Calculated properties

Heusler Co<sub>2</sub>MnGa, (111) surface plane, terminated by half a layer of Mn over Co / r²SCAN / outer atoms move out from slab middle (Mn) -0.03 Å
Mg<sub>6</sub>GaSn (Amm2) / r²SCAN / field gradient Vzz (Ga) 4.93 ×10²¹ V/m² / field gradient's asymmetry (Ga) 0.11 / quadrupole coupling size (Ga) 20.4 MHz / highest NQR line (Ga) 10.2 MHz / field gradient Vzz (Sn) 4.38 ×10²¹ V/m² / field gradient's asymmetry (Sn) 0.38
ThSn2 (Cmcm) / r²SCAN / wavelength (dip in reflectance) 440 nm / reflectance (dip in reflectance) 48 %
CaLa<sub>2</sub>RuO<sub>6</sub> (P2<sub>1</sub>/c) / r²SCAN and HSE06 / strongest infrared line 504 cm-1 / strongest infrared line's intensity 1253 km/mol / total infrared intensity 9755 km/mol / highest polar longitudinal frequency 675 cm-1
BaZn<sub>2</sub>Sb<sub>2</sub> (Pnma) / r²SCAN / net magnetic moment 0.00 μB/atom
C<sub>14</sub>H<sub>32</sub>B<sub>2</sub>MnO<sub>18</sub> (P-1) / HSE / calculated least direct gap 3.53 eV
Ba<sub>3</sub>ScTi<sub>2</sub>O<sub>9</sub> (P-3m1) / GGA-PBEsol / density of states within about 0.4 eV of the Fermi level 0.561 states/eV per atom
YRu2Ge3 (Cmcm) / r²SCAN / mean Bader basin volume (Y) 15.3 Å³ / mean Bader basin volume (Ru) 17.3 Å³ / mean Bader basin volume (Ge) 18.7 Å³